{"compound": "TlBO2", "space_group": "P4_1, #76", "system": "O(1s) photoemission peak, reference: IrO2, in space group 136", "method": "r2SCAN", "binding energy relative to the valence band maximum [eV]": 529.34, "XPS chemical shift [eV]": -0.66, "initial-state core-level shift [eV]": -2.92, "final-state contribution to the CLS [eV]": 2.27}